First-principles data

Calculations on RbAg<sub>2</sub>SbSe<sub>4</sub> (space group No. 121) with r2SCAN+rVV10 yield an energy above hull of 34 meV/atom, a cohesive energy of 3.03 eV/atom, a density of 5.36 g/cm³ and a formation energy with spin-orbit coupling of -0.428 eV/atom.

With r2SCAN, we obtain for CaHf<sub>6</sub>TiCo<sub>6</sub>PtSb<sub>7</sub>As (space group No. 160) a Young's modulus of 183 GPa.

With r2SCAN+U, we obtain for cubic perovskite rubidium manganese fluoride a rms displacement along one axis at 0 K (Rb) of 0.049 Å, a rms displacement along one axis at 0 K (Mn) of 0.042 Å and a rms displacement along one axis at 0 K (F) of 0.070 Å.

Calculations on ordered Ta<sub>1.5</sub>Nb<sub>0.5</sub>Se (space group No. 99) with r2SCAN+rVV10 yield a unscreened plasma energy of free electrons of 2.87 eV, a least unscreened plasma energy over polarisations of 2.09 eV, a lowest plasmon of 21.73 eV, a plasmonic quality −ε1/ε2 at 633 nm of 0.12, a sunlight absorbed by an opaque piece of 45 % and a daylight through a 10 nm film of 30 %.

With r2SCAN+rVV10, we obtain for SrCa<sub>2</sub>LaSe<sub>4</sub> (space group No. 10) a field gradient Vzz (Sr) of -0.63 ×10²¹ V/m², a field gradient's asymmetry (Sr) of 0.07, a quadrupole coupling size (Sr) of 4.67 MHz, a highest NQR line (Sr) of 0.778 MHz, a field gradient Vzz (La) of -1.32 ×10²¹ V/m² and a field gradient's asymmetry (La) of 0.29.

With PBEsol, we obtain for the (11-20) surface of Ba4SiGe (space group R-3m) (5.5 Å film) a calculated smallest direct gap of 0.261 eV.

Calculations on Pd<sub>5</sub>Pt (space group No. 123) with r2SCAN yield a volume of 15.0 Å³/atom.

With HSE06 + SOC, we obtain for electrons in SrCuSbTe3 (space group P21/m) a Seebeck coefficient at 900 K (doping 1e+18 per cm³) of -446 μV/K, a Seebeck coefficient at 900 K (doping 1e+19 per cm³) of -353 μV/K, a Seebeck coefficient at 900 K (doping 1e+20 per cm³) of -176 μV/K and a Seebeck coefficient at 900 K (doping 1e+21 per cm³) of -69 μV/K.